Simulation summary

Formula; Space group; Theory; Result
NaPu4Cl10; I4/m; r2SCAN+U; "first-neighbor distance r(Pu–Cl) 2.95 Å; first-neighbor distance r(Na–Cl) 3.00 Å"
TiNb2Ge; Cmcm; r2SCAN; "first-neighbor distance r(Ti–Ge) 2.61 Å; Nb–Nb nearest-neighbor distance 2.70 Å"
Ga2AlVO6; C2/c; r2SCAN+U; "first-neighbor distance r(Ga–O) 1.82 Å; first-neighbor distance r(Al–O) 1.89 Å; first-neighbor distance r(V–O) 1.93 Å"
Y3Mg4Pt4; Immm; r2SCAN; "first-neighbor distance r(Mg–Pt) 2.65 Å; first-neighbor distance r(Y–Pt) 2.94 Å"
Mg2CoAuN; P4/mmm; r2SCAN; "first-neighbor distance r(Co–N) 1.83 Å; first-neighbor distance r(Mg–N) 2.16 Å; first-neighbor distance r(Mg–Au) 2.83 Å"
Ba2MgAg3Sb4; P-4m2; r2SCAN+rVV10; "first-neighbor distance r(Ag–Sb) 2.74 Å; first-neighbor distance r(Mg–Sb) 2.90 Å; first-neighbor distance r(Ba–Ag) 3.66 Å"
Zr2ZnAl2; C2/m; r2SCAN; "first-neighbor distance r(Zn–Al) 2.45 Å; first-neighbor distance r(Zr–Al) 2.85 Å"
Y2PtGa3; Cm; r2SCAN; "first-neighbor distance r(Pt–Ga) 2.54 Å; Ga–Ga nearest-neighbor distance 2.59 Å; first-neighbor distance r(Y–Pt) 3.00 Å; first-neighbor distance r(Y–Ga) 3.02 Å"
C8H8N2O4S2; P21/c; r2SCAN+rVV10; "first-neighbor distance r(C–H) 1.09 Å; first-neighbor distance r(C–O) 1.21 Å; first-neighbor distance r(C–N) 1.37 Å; first-neighbor distance r(C–S) 1.63 Å"
BaScPuO6; P-31c; r2SCAN; "first-neighbor distance r(Pu–O) 2.00 Å; first-neighbor distance r(Sc–O) 2.11 Å; first-neighbor distance r(Ba–O) 2.70 Å"
Fr2PtH2; I4/mmm; r2SCAN+rVV10; "first-neighbor distance r(Pt–H) 1.66 Å; first-neighbor distance r(Fr–H) 3.15 Å"
C4H2ClN3O2; Pna21; r2SCAN+rVV10; "first-neighbor distance r(C–H) 1.08 Å; first-neighbor distance r(O–N) 1.22 Å; first-neighbor distance r(C–N) 1.33 Å; C–C nearest-neighbor distance 1.38 Å; first-neighbor distance r(C–Cl) 1.72 Å"